Simulation summary

compound	symmetry	case	method	result
monoclinic CH5NO2	Pc	at 4 GPa	r2SCAN+D3(BJ)	largest C–ligand distance in the first coordination shell 1.104 Å; volume change -14.88 %
monoclinic SnGeSi7C3	Cm	-3% (001) biaxial strain	r2SCAN	largest C–ligand distance in the first coordination shell 2.114 Å; lattice strain Δd/d_0 of the (001) planes 2.185 %